Calculated properties

Al2 As1 P1 (R-3m) by GGA-PBE => unit-cell volume (hexagonal axes) 210.2 Å³, number of formula units Z 3
Li1 Te2 Y1 (R-3m) by r²SCAN => unit-cell volume (hexagonal axes) 347.8 Å³, number of atoms in the cell 12
Rb2LiAsF6 (Fm-3m) by r²SCAN => unit cell volume 583.3 Å³, number of atoms in the cell 40
C1 In1 Ta2 (R3m) by HSE => volume of the unit cell (hexagonal axes) 184.7 Å³, number of atoms in the cell 12